Calculated properties

monoclinic AgGe<sub>2</sub>BO<sub>6</sub> [No. 15] by DFT-r2SCAN → CBM effective mass 0.40 m0
post-perovskite calcium stannate, conduction electrons by HSE06+SOC → thermoelectric power at 600 K and a carrier density of 1e+18 cm⁻³ -448 μV K⁻¹, thermoelectric power at 600 K and a carrier density of 1e+19 cm⁻³ -254 μV K⁻¹, thermoelectric power at 600 K and a carrier density of 1e+20 cm⁻³ -94 μV K⁻¹
monoclinic barium bismuthate [No. 12] by HSE06+SOC → thermopower S (undoped, best-conducting direction, 600 K) -192 μV K⁻¹, thermopower S (undoped, best-conducting direction, 900 K) -132 μV K⁻¹, zero-doping Seebeck coefficient at 600 K in the second most conductive principal direction -10 μV K⁻¹, zero-doping Seebeck coefficient at 900 K in the second most conductive principal direction -29 μV K⁻¹, Seebeck coefficient α without doping (third most conductive axis, T = 600 K) -330 μV K⁻¹, Seebeck coefficient α without doping (third most conductive axis, T = 900 K) -204 μV K⁻¹
tetragonal GaAg<sub>8</sub> [No. 139] by SevenNet-l3i5 (machine-learned potential) → C<sub>44</sub> 19.80 GPa, polycrystalline Poisson's ratio ν (Hill average) 0.413, longitudinal acoustic velocity (polycrystalline average) 3.329 km/s, v<sub>t</sub> (polycrystal) 1.281 km/s, elastic Debye temperature θ<sub>D</sub> 165.5 K
trigonal Ga<sub>2</sub>Zn<sub>3</sub> [No. 164] by HISS+SOC → V/N 17.8 Å3/atom
F-43m ZnSe(110) grown on Fm-3m K2PtCl6(110) by r2SCAN+rVV10 → work of separation 0.123 J/m2, minimum distance across the interface d<sub>min</sub> 2.91 Å, dipole potential step across the interface 0.303 eV
a-Ge–Si–Se (33 at.% Ge, 34 at.% Si and 33 at.% Se) by r2SCAN with HSE06's shift (remark: a learned potential made the glass) → real part of the refractive index at 1550 nm 3.383
triclinic Ho<sub>2</sub>ZnS<sub>2</sub>O<sub>14</sub>Te<sub>2</sub> [No. 2] by DFT-r2SCAN → F<sub>vib</sub>(50 K) 79 meV per atom, F<sub>vib</sub>(100 K) 77 meV per atom, F<sub>vib</sub>(200 K) 66 meV per atom, F<sub>vib</sub>(298 K) 49 meV per atom, F<sub>vib</sub>(600 K) -39 meV per atom, F<sub>vib</sub>(1000 K) -207 meV per atom
monoclinic FeLiAs<sub>2</sub>O<sub>7</sub> [No. 5] by r2SCAN+U → magnetic moment per atom 0.00 Bohr magnetons per atom
berlinite (aluminium phosphate) [No. 152], O vacancy (VO), on the 6c site with fractional coordinates (0.12, 0.71, 0.27) by DFT-HSE06 (remark: further charges may be stable) → charge-state transition level (2+/0) referenced to the VBM 2.54 eV, charge-state transition level (2+/0) under the CBM 5.17 eV
cubic CrV<sub>2</sub>Ti [No. 225] by MACE-MPA-0 (machine-learned potential) → E<sub>form</sub> 0.06 eV per atom
cubic GaAuMgSc [No. 216] by DFT-r2SCAN → shear modulus 35.1 GPa, tensile modulus 93.1 GPa, Poisson's coefficient ν 0.33, mass per unit volume 7.65 g cm⁻³, bulk modulus −V(∂P/∂V) 90.0 GPa, universal anisotropy index (5G_V/G<sub>R</sub> + K<sub>V</sub>/K<sub>R</sub> − 6) 2.5
cubic Ca<sub>3</sub>SrPo<sub>4</sub> [No. 221], ε<sub>biax</sub> = +1.5% in the (110) plane by HSEsol → strong-absorption onset (α = 10 μm⁻¹) 3.035 eV, R at 589 nm 22.81 %, index of refraction n for 589 nm light 2.828, imaginary part of the refractive index at 589 nm 0.000, index of refraction n for 193 nm light 1.683, imaginary part of the refractive index at 193 nm 2.429
tetragonal AlGaCu<sub>2</sub>Te<sub>4</sub> [No. 82] by GW (G0W0 from r2SCAN) → quasiparticle residue at the top of the valence band 0.74, renormalisation factor Z at the conduction-band minimum 0.78
hexagonal Al<sub>5</sub>C<sub>3</sub>N [No. 194], substitutional O impurity at the N site (ON), under the most favorable growth conditions for the defect by r2SCAN with HSE06 band edges → defect formation energy at the valence band maximum (q = +1) -1.00 eV, defect formation energy at the valence band maximum (q = 0) 1.30 eV
BaLuCuSe3 [Cmcm], interstitial H by the study of a defect (r2SCAN, against HSE06's band edges) → defect formation energy for a midgap Fermi level, minimized over the allowed atomic chemical potentials 2.00 eV, ΔE<sub>form</sub>(H_i, q = +1) at the VBM 1.11 eV
tetragonal SnGaAu<sub>2</sub>Sr [No. 119] by DFT-r2SCAN → density of states at the Fermi energy including spin-orbit interaction 0.40 per eV per atom
BaCa5Zn6 [Cmmm] by DFT-r2SCAN → spectral position of the reflectivity minimum 630 nm, reflectance at the dip 56 %
CsCrBr3 [C2/c] by r2SCAN+U+rVV10 → magnitude of the Cr quadrupole coupling constant 26.5 MHz, highest nuclear quadrupole resonance frequency of chromium 13.6 MHz
tetragonal Mn<sub>2</sub>YSi<sub>2</sub> [No. 139], same cell size and shape as ScMn<sub>2</sub>Si<sub>2</sub> by mBEEF → magnetic moment per atom 0.85 Bohr magnetons per atom
orthorhombic Fe<sub>10</sub>ZrY [No. 47] by DFT-r2SCAN → magnetization 1.58 T, DOS spin polarization at E<sub>F</sub> -45 %
tetragonal Ga<sub>5</sub>IrSc [No. 123] by DFT-r2SCAN → density of states at the Fermi energy including spin-orbit interaction 0.29 per eV per atom
tetragonal In<sub>3</sub>Rh<sub>4</sub>Mn [No. 123] by DFT-r2SCAN → Mn atomic magnetic moment μ(Mn) 4.12 μB, Rh atomic magnetic moment μ(Rh) 0.17 μB
rhombohedral Bi<sub>3</sub>Y<sub>8</sub>AsTe<sub>4</sub> [No. 166] by r2SCAN+rVV10 → DOS(E<sub>F</sub>) 0.43 per eV per atom